Simulation summary

Crystal & Space group & Functional & Unit cell volume (12 atoms) [Å³] \\
\hline
HfMoTiN3 & P-3m1 & HSE & 123.1 \\